Calculated properties

AuPd<sub>9</sub>La<sub>2</sub> (P4/mmm)
functional: r2SCAN meta-GGA
closest Pd–Au contact distance: 2.81 Å
shortest Pd–Pd bond length: 2.81 Å
closest La–Pd contact distance: 2.92 Å